r2SCAN run on TiRh4Zn2Sn [P4/mmm, #123] finished: absorption of a small sphere in water (400 to 700 nm) = 9.4 μm²/μm³, absorption of a small sphere in water (700 to 1350 nm) = 4.3 μm²/μm³
r2SCAN run on SrZnGa2Ge [Imm2, #44] finished: absorption of a small sphere in water (400 to 700 nm) = 11 μm²/μm³, absorption of a small sphere in water (700 to 1350 nm) = 5.2 μm²/μm³
r2SCAN run on Ag3ZnSn [P21/m, #11] finished: absorption of a small sphere in water (400 to 700 nm) = 18 μm²/μm³, absorption of a small sphere in water (700 to 1350 nm) = 2.6 μm²/μm³
r2SCAN run on Ba2Mg3Ag [R-3m, #166] finished: absorption of a small sphere in water (400 to 700 nm) = 34 μm²/μm³, absorption of a small sphere in water (700 to 1350 nm) = 5.2 μm²/μm³
r2SCAN run on Rh3InGa2 [P4/mmm, #123] finished: absorption of a small sphere in water (400 to 700 nm) = 17 μm²/μm³, absorption of a small sphere in water (700 to 1350 nm) = 6.7 μm²/μm³
r2SCAN run on Ag5Au2In [Pbam, #55] finished: absorption of a small sphere in water (400 to 700 nm) = 28 μm²/μm³, absorption of a small sphere in water (700 to 1350 nm) = 1.2 μm²/μm³
r2SCAN run on MgTaSn [P4/nmm, #129] finished: absorption of a small sphere in water (400 to 700 nm) = 10 μm²/μm³, absorption of a small sphere in water (700 to 1350 nm) = 6.2 μm²/μm³
r2SCAN run on Mg2Pd2Pt3 [C2/m, #12] finished: absorption of a small sphere in water (400 to 700 nm) = 16 μm²/μm³, absorption of a small sphere in water (700 to 1350 nm) = 3.8 μm²/μm³
r2SCAN run on Sc2BiSe [R3m] finished: absorption of a small sphere in water (400 to 700 nm) = 16 μm²/μm³, absorption of a small sphere in water (700 to 1350 nm) = 5.1 μm²/μm³
r2SCAN run on Sc2AuGa2 [P4/mbm] finished: absorption of a small sphere in water (400 to 700 nm) = 16 μm²/μm³, absorption of a small sphere in water (700 to 1350 nm) = 6.6 μm²/μm³
r2SCAN run on Ni2In9 [P2/m] finished: absorption of a small sphere in water (400 to 700 nm) = 9.5 μm²/μm³, absorption of a small sphere in water (700 to 1350 nm) = 2.4 μm²/μm³
r2SCAN run on Ba2Pt4Zn3Sn [P-4m2, #115] finished: absorption of a small sphere in water (400 to 700 nm) = 24 μm²/μm³, absorption of a small sphere in water (700 to 1350 nm) = 5.2 μm²/μm³
r2SCAN run on LiMgAuSn [F-43m, #216] finished: absorption of a small sphere in water (400 to 700 nm) = 7.7 μm²/μm³, absorption of a small sphere in water (700 to 1350 nm) = 4.2 μm²/μm³
r2SCAN run on HfZr3Ir2 [Pmc21] finished: absorption of a small sphere in water (400 to 700 nm) = 13 μm²/μm³, absorption of a small sphere in water (700 to 1350 nm) = 4.9 μm²/μm³
r2SCAN run on ScPd2 [C2/m, #12] finished: absorption of a small sphere in water (400 to 700 nm) = 13 μm²/μm³, absorption of a small sphere in water (700 to 1350 nm) = 6.1 μm²/μm³
r2SCAN run on Nb4MoMn5 [P4/mmm, #123] finished: absorption of a small sphere in water (400 to 700 nm) = 8.4 μm²/μm³, absorption of a small sphere in water (700 to 1350 nm) = 3.4 μm²/μm³